Calculated properties

1. Zr3AlC2 MAX phase (P63/mmc): r2SCAN meta-GGA (remark: metallic, and in good metals electrons carry most of the heat) Wiedemann–Franz electronic thermal conductivity at 300 K 23 W/(m K), K/μ 1.33, compressional wave velocity 7.33 km/s, shear wave velocity 4.49 km/s, Debye-averaged speed of sound 4.96 km/s, Debye temperature TD 586 K, minimum phonon thermal conductivity 1.4 W/(m K)
2. La₂Rh₂Ge (C2/c): r2SCAN meta-GGA (remark: metallic, and in good metals electrons carry most of the heat) PBEsol Wiedemann-Franz electronic thermal conductivity κel at 300 K 5.2 W/(m K), K/μ 4.02, compressional wave velocity 3.85 km/s, shear wave velocity 1.67 km/s, Debye-averaged speed of sound 1.88 km/s, Debye temperature TD 200 K, minimum phonon thermal conductivity 0.51 W/(m K)